First-principles data

Compound; Space group; Method; Magnetic moment per atom [μB/atom]
CaNb(PO4)2; No. 12; r2SCAN; 0.00
Ir2Si; No. 225; LDA; 0.00